{"compound": "AuPdZn6", "space_group": "C2/m", "method": "r2SCAN", "elastic constant C46 [GPa]": 16.0}
{"compound": "CoO4V", "space_group": "Cc", "method": "r2SCAN+U", "modulus of rigidity [GPa]": 90, "Young's modulus [GPa]": 233}